Simulation summary

- SrK2Cl4 (space group Pbam): HSE06 hybrid DFT calculated energy band gap 6.54 eV
- AuCaSrAs (space group F-43m): r2SCAN+rVV10 Ca–Au nearest-neighbor distance 3.20 Å, Sr–As nearest-neighbor distance 3.20 Å
- GaPdIrTi (space group I-4m2): r2SCAN meta-GGA (remark: metallic, and in good metals electrons carry most of the heat) B/G 2.58, longitudinal sound velocity 5.22 km/s, transverse acoustic velocity 2.64 km/s, average sound velocity 2.95 km/s, θ_D 361 K, theoretical minimum κ_L 0.98 W/(m K)
- C9H5N3 (space group P21/c), N vacancy (V_N), 4e site (0.38, 0.04, 0.66): r2SCAN+rVV10 with HSE06 band edges transition level ε(0/+) measured from the VBM 0.03 eV, donor ionization energy (0/+) 3.10 eV, acceptor ionization energy (-/0) 2.14 eV, transition level ε(-/0) measured down from the CBM 0.98 eV
- GeSe2 (space group P41212): HSE06 hybrid DFT calculated E_g^dir 2.468 eV, median optical excitation energy 5.506 eV [measured: GeSe2 (P21/c): band gap 2.5 eV (crystalline)]
- Ir3ScB (space group Pm-3m), (110) facet: r2SCAN+rVV10 surface energy per unit area 2.68 J/m²
- Ti3STe5 (space group P3m1): r2SCAN+rVV10 (remark: without LO-TO splitting) ω_max(Γ) 320 1/cm
- TiCaSi2O7 (space group C2): r2SCAN meta-GGA (remark: signs depend on the cell's orientation) piezo coefficient d34 -23.5 pC/N, piezo coefficient d36 1.1 pC/N
- β-Al2Te3: r2SCAN+rVV10 mean Bader basin volume V_Bader of Al 8.4 Å3, mean Bader basin volume V_Bader of Te 49.8 Å3
- CoMn3Si (space group P213): r2SCAN meta-GGA magnitude of the Co quadrupole coupling constant 32.0 MHz, position of the highest-frequency peak in the cobalt NQR spectrum 6.84 MHz, silicon electric field gradient (V_zz) 1.00 ×10²¹ V/m², asymmetry parameter η of the Si EFG tensor 0.31
- cubic Rb2S: r2SCAN+rVV10 shifted to the HSE06 gap optical absorption edge at 10 μm⁻¹ (direct transitions only) 3.92 eV, α_dir(589 nm) 0.00 per μm, ideal solar conversion efficiency of a 0.5 micron thick PV cell without phonon-assisted absorption 1.5 %
- Sr2Pd4ZnGe3 (space group P-4m2): r2SCAN meta-GGA (remark: metallic, and in good metals electrons carry most of the heat) B/G 3.63, longitudinal sound velocity 4.13 km/s, transverse acoustic velocity 1.85 km/s, average sound velocity 2.09 km/s, θ_D 230 K, theoretical minimum κ_L 0.60 W/(m K)
- Ca2Ba2Sb2S (space group I4/mmm): r2SCAN+SOC (remark: The undoped crystal's own electrons and holes change the coefficient by 10 μV/K or more up to 10¹⁸ per cm³ at 900 K, and the second set's often at heavier doping and lower temperature too. Those values hang on the gap, and on giving electrons and holes the same relaxation time. r2SCAN usually makes a gap too narrow. HSE06 gives these bands a gap of 0.88 eV) intrinsic Seebeck coefficient along the a axis at 600 K -157 uV/K, intrinsic Seebeck coefficient along the a axis at 900 K -148 uV/K, Seebeck coefficient along c at zero doping and T = 900 K 191 uV/K
- Bi2RuO6 (space group C2/m), under biaxial strain of +1.6% in the (100) plane: WC electronic density of states near the Fermi level (within about 0.4 eV) 0.343 states/eV per atom
- Sr8Mg2In (space group Imm2): r2SCAN meta-GGA In 5s electron count per atom (filled states) 1.7, centroid of the occupied In 5s PDOS (E_F = 0) -4.98 eV, In 5p electron count per atom (filled states) 3.9, centroid of the occupied In 5p PDOS (E_F = 0) -0.88 eV
- Ag3SO4F (space group P-43m), -2% uniaxial strain along [110]: DFT-LDA V/N 13.0 A^3/atom